NdTeF (space group P4/nmm) was studied in DFT (r2SCAN), where its bulk over shear modulus equals 1.89, its longitudinal sound speed equals 4.24 km/s, its transverse sound speed equals 2.36 km/s, its mean sound speed equals 2.63 km/s, its Debye temperature equals 277 K and its minimum lattice thermal conductivity equals 0.63 W/(m K).

Y2MgAu3 (space group P-3m1) was studied in DFT (r2SCAN) (remark: metallic, and in good metals electrons carry most of the heat), where its bulk over shear modulus equals 4.42, its longitudinal sound speed equals 3.36 km/s, its transverse sound speed equals 1.40 km/s, its mean sound speed equals 1.58 km/s, its Debye temperature equals 170 K and its minimum lattice thermal conductivity equals 0.44 W/(m K).

La5AsSe4 (space group I4/mmm) was studied in r2SCAN+rVV10 (remark: metallic, and in good metals electrons carry most of the heat), where its bulk over shear modulus equals 1.97, its longitudinal sound speed equals 4.45 km/s, its transverse sound speed equals 2.45 km/s, its mean sound speed equals 2.73 km/s, its Debye temperature equals 267 K and its minimum lattice thermal conductivity equals 0.56 W/(m K).

Sm3BeCrS7 (space group P6_3) was studied in DFT (r2SCAN), where its bulk over shear modulus equals 1.59, its longitudinal sound speed equals 4.85 km/s, its transverse sound speed equals 2.84 km/s, its mean sound speed equals 3.15 km/s, its Debye temperature equals 341 K and its minimum lattice thermal conductivity equals 0.78 W/(m K).

NiRh3Ga2 (space group P-3m1) was studied in DFT (r2SCAN) (remark: metallic, and in good metals electrons carry most of the heat), where its bulk over shear modulus equals 2.31, its longitudinal sound speed equals 5.67 km/s, its transverse sound speed equals 2.97 km/s, its mean sound speed equals 3.33 km/s, its Debye temperature equals 419 K and its minimum lattice thermal conductivity equals 1.2 W/(m K).

Within DFT (r2SCAN), L12 FePd3 (space group Pm-3m) (remark: metallic, and in good metals electrons carry most of the heat) is found to have a bulk over shear modulus of 2.55, a longitudinal sound speed of 5.13 km/s, a transverse sound speed of 2.60 km/s, a mean sound speed of 2.92 km/s, a Debye temperature of 357 K and a minimum lattice thermal conductivity of 0.97 W/(m K).

Gd2Re3B6 (space group C2/c) was studied in DFT (r2SCAN) (remark: metallic, and in good metals electrons carry most of the heat), where its bulk over shear modulus equals 1.74, its longitudinal sound speed equals 5.90 km/s, its transverse sound speed equals 3.37 km/s, its mean sound speed equals 3.74 km/s, its Debye temperature equals 486 K and its minimum lattice thermal conductivity equals 1.3 W/(m K).

LiMgInMo3O12 (space group P-1) was studied in DFT (r2SCAN), where its bulk over shear modulus equals 2.23, its longitudinal sound speed equals 5.18 km/s, its transverse sound speed equals 2.75 km/s, its mean sound speed equals 3.07 km/s, its Debye temperature equals 372 K and its minimum lattice thermal conductivity equals 0.99 W/(m K).

V7Pt (space group I4/mmm) was studied in DFT (r2SCAN) (remark: metallic, and in good metals electrons carry most of the heat), where its bulk over shear modulus equals 2.74, its longitudinal sound speed equals 6.14 km/s, its transverse sound speed equals 3.04 km/s, its mean sound speed equals 3.41 km/s, its Debye temperature equals 429 K and its minimum lattice thermal conductivity equals 1.2 W/(m K).

La2FeN3 (space group Immm) was studied in DFT (r2SCAN), where its bulk over shear modulus equals 1.85, its longitudinal sound speed equals 6.21 km/s, its transverse sound speed equals 3.48 km/s, its mean sound speed equals 3.87 km/s, its Debye temperature equals 468 K and its minimum lattice thermal conductivity equals 1.2 W/(m K).

Sc4Pd2CuAu (space group R-3m) was studied in DFT (r2SCAN) (remark: metallic, and in good metals electrons carry most of the heat), where its bulk over shear modulus equals 3.21, its longitudinal sound speed equals 4.60 km/s, its transverse sound speed equals 2.16 km/s, its mean sound speed equals 2.43 km/s, its Debye temperature equals 276 K and its minimum lattice thermal conductivity equals 0.72 W/(m K).

Within r2SCAN+rVV10, dashkovaite (C2H6MgO6) is found to have a bulk over shear modulus of 2.05, a longitudinal sound speed of 5.18 km/s, a transverse sound speed of 2.82 km/s, a mean sound speed of 3.14 km/s, a Debye temperature of 447 K and a minimum lattice thermal conductivity of 1.4 W/(m K).

Within r2SCAN+rVV10, La2ZnS4 (space group Pnma) is found to have a bulk over shear modulus of 3.20, a longitudinal sound speed of 4.56 km/s, a transverse sound speed of 2.14 km/s, a mean sound speed of 2.41 km/s, a Debye temperature of 239 K and a minimum lattice thermal conductivity of 0.54 W/(m K).

NaFe2F6 (space group P4_2nm) was studied in r2SCAN+U, where its bulk over shear modulus equals 2.76, its longitudinal sound speed equals 5.68 km/s, its transverse sound speed equals 2.81 km/s, its mean sound speed equals 3.15 km/s, its Debye temperature equals 405 K and its minimum lattice thermal conductivity equals 1.2 W/(m K).

Ba3(BO3)As (space group P63/mmc) was studied in DFT (r2SCAN), where its bulk over shear modulus equals 1.65, its longitudinal sound speed equals 4.25 km/s, its transverse sound speed equals 2.46 km/s, its mean sound speed equals 2.73 km/s, its Debye temperature equals 285 K and its minimum lattice thermal conductivity equals 0.63 W/(m K).

Er6Zn23 (space group Fm-3m) was studied in DFT (r2SCAN) (remark: metallic, and in good metals electrons carry most of the heat), where its bulk over shear modulus equals 1.77, its longitudinal sound speed equals 4.25 km/s, its transverse sound speed equals 2.41 km/s, its mean sound speed equals 2.68 km/s, its Debye temperature equals 312 K and its minimum lattice thermal conductivity equals 0.77 W/(m K).